Computed values

Task: estimate the r²SCAN result for Mo4Rh2AlNi (space group P4/mmm).
Answer: cell volume (8 atoms) 114.3 Å³ and volume per atom 14.28 Å³